First-principles data

orthorhombic Cu$_{2}$SiSeS$_{2}$ (Imm2), (1 0 0) surface by r2SCAN → surface ionization energy 5.39 eV
rhombohedral RbCl$_{3}$ (R-3m), constrained to the KCl$_{3}$ lattice by vdW-DF-cx → C$_{11}$ 12.99 GPa, C$_{12}$ 19.95 GPa, C$_{13}$ 20.26 GPa, C$_{33}$ 26.67 GPa, C$_{44}$ -4.25 GPa